Calculated properties

Task: estimate the DFT-r2SCAN result for MgTi2(PO4)3 [R-3c].
Answer: nearest neighbours (P–O) 1.53 Å, nearest neighbours (Ti–O) 1.90 Å and nearest neighbours (Mg–O) 2.15 Å

Q: What does DFT-r2SCAN give for Ti₃FeC₄ (titanium iron carbide) [Cmmm]?
A: The net magnetic moment is 0.0 μB/atom.

Q: What does r2SCAN+rVV10 give for C₂₆H₃₀N₄O₉ [C2]?
A: The electron density of states mass is 14 m_e, the effective density of conduction states at 300 K is 1.3e+21 per cm³, the distance to the next conduction band is 0.00 eV, the hole mass is 29 m_e, the hole density of states mass is 14 m_e and the effective density of valence states at 300 K is 1.3e+21 per cm³.

Task: estimate the HSE06 with spin–orbit coupling result for Ba₂HfSe₄ (barium hafnium selenide) [I4/mmm].
Answer: undoped Seebeck coefficient (a, 600 K) -767 μV/K, undoped Seebeck coefficient (a, 900 K) -530 μV/K, undoped Seebeck coefficient (c, 600 K) 1223 μV/K and undoped Seebeck coefficient (c, 900 K) 907 μV/K

Task: estimate the r2SCAN+rVV10 result for the (010) surface of KHC2O4 [P21/c] (ending in KO over O, from the bulk band edges).
Answer: surface ionization energy 6.0 eV

Q: What does DFT-r2SCAN give for the Y-Pd-In-Sn compound Y₂Pd₄InSn₃ [P-4m2]?
A: The states at the Fermi level per eV per atom of its element (Y 4d) is 0.81, the states at the Fermi level per eV per atom of its element (Pd 4d) is 0.26, the states at the Fermi level per eV per atom of its element (In 5s) is 0.042, the states at the Fermi level per eV per atom of its element (In 5p) is 0.34, the states at the Fermi level per eV per atom of its element (Sn 5s) is 0.034 and the states at the Fermi level per eV per atom of its element (Sn 5p) is 0.45.

Task: estimate the DFT-r2SCAN result for CuAlSeS [Cc].
Answer: calculated least direct gap 1.88 eV

Q: What does r2SCAN+rVV10 give for the point defect V_{Cd}⁰ in ZnCd₂Te₂Se [Cmc2₁] (at the Cd-rich extreme)?
A: The formation energy is 2.9 eV.

Q: What does HSE06 with spin–orbit coupling give for holes in BaGeB₂Se₆ [P1]?
A: The Seebeck coefficient at 600 K (doping 1e+18 per cm³) is 678 μV/K, the Seebeck coefficient at 600 K (doping 1e+19 per cm³) is 480 μV/K, the Seebeck coefficient at 600 K (doping 1e+20 per cm³) is 290 μV/K and the Seebeck coefficient at 600 K (doping 1e+21 per cm³) is 128 μV/K.

Task: estimate the PET-OMat-S+D3(BJ) (machine-learned potential) result for Bi₄S₄I₃Cl [Cm] (in the unit cell of Bi₄Se₄I₃Cl) (remark: without LO-TO splitting).
Answer: highest zone-center phonon frequency 237 cm-1

Q: What does DFT-r2SCAN give for NaYN₄H₈ [Cc]?
A: The distance to the next valence band is 0.02 eV.

Q: What does first-order quasi-harmonic phonons in HSE06 (with r2SCAN's k-mesh correction) give for Sc₂ZnO₄ spinel?
A: The volume at 300 K with vibrations by HSE06 is 12.03 Å³ per atom and the share of the positive part of the expansion at 300 K that modes with a negative Grüneisen parameter cancel, by HSE06 is 4 %.

Q: What does r2SCAN+U give for Co₂MgSbO₆ [R3]?
A: The Curie temperature is 47 K, the mean field temperature is 57 K, the Curie Weiss temperature is 57 K, the magnon bandwidth is 22 meV, the spin wave stiffness is 60 meV Å² and the exchange stiffness is 0.70 pJ/m.

Q: What does DFT-r2SCAN give for the Mg-Pt-Au compound Mg₂PtAu [P4/mmm]?
A: The resistivity times mean free path along worst axis is 10.9 ×10⁻¹⁶ Ω m².

Task: estimate the DFT-r2SCAN result for SrMg8Ir4 [I4/mmm].
Answer: plasma frequency 3.64 eV, rms Fermi velocity 4.22 ×10⁵ m/s, resistivity times mean free path 17.9 ×10⁻¹⁶ Ω m², lowest plasma frequency 3.34 eV, highest plasma frequency 3.79 eV and resistivity times mean free path along best axis 17.4 ×10⁻¹⁶ Ω m²

Task: estimate the r2SCAN shifted to the HSE06 gap result for Rb₃HTe₂O₈ [C2/m].
Answer: onset of direct absorption at 1 per μm 4.83 eV, calculated onset above band gap 0.27 eV, onset of direct absorption at 10 per μm 5.33 eV, direct absorption at 589 nm 0.00 per μm and efficiency of an ideal solar cell 0.5 μm thick by direct absorption 0.0 %

Q: What does DFT-r2SCAN give for half-Heusler BiNiDy?
A: The bulk modulus is 90 GPa.

Task: estimate the r2SCAN+U result for La₂CuNiO₆ (lanthanum copper nickel oxide) [R-3].
Answer: states at the Fermi level 0.14 per eV per atom

Task: estimate the DFT-r2SCAN result for KLuO2 [R-3m] (at 300 K).
Answer: frequency below which heat is carried in 100 nm grains (50%) 107 cm-1 and frequency below which heat is carried in 100 nm grains (90%) 172 cm-1

Q: What does r2SCAN+rVV10 give for Se₁₆S₂ [P-1]?
A: The lattice thermal conductivity along a at 300 K by the Boltzmann equation in r2SCAN is 1.01 W/(m K), the lattice thermal conductivity along b at 300 K by the Boltzmann equation in r2SCAN is 1.03 W/(m K), the lattice thermal conductivity along c at 300 K by the Boltzmann equation in r2SCAN is 0.41 W/(m K), the free path beyond which half of the heat is carried at 300 K by the Boltzmann equation in r2SCAN is 10.8 nm, the mean lattice thermal conductivity with one isotope of each element at 300 K by the Boltzmann equation in r2SCAN is 0.83 W/(m K) and the share of the heat-carrying phonons' scattering that is by four-phonon collisions at 300 K by the Boltzmann equation in r2SCAN is 7.6 %.

Task: estimate the DFT-r2SCAN result for GdScO3 [Pnma] (at 600 K).
Answer: frequency below which heat is carried (50%) 56 cm-1 and frequency below which heat is carried (90%) 294 cm-1

Q: What does r2SCAN with HSE06 band edges give for AlNb on amorphous ZrO2 (remark: a learned potential made the glass; doubtful)?
A: The hole barrier is 4.18 eV.

Task: estimate the PET-OMAD-S (machine-learned potential) result for Hf2RhGa [P4/mmm].
Answer: volume 17 Å³/atom

Q: What does DFT-HSE06 give for Tl₃Tb₂HoTe₆ (thallium terbium holmium telluride) [C2/m] (remark: 4f levels left out)?
A: The calculated band gap is 0.9 eV.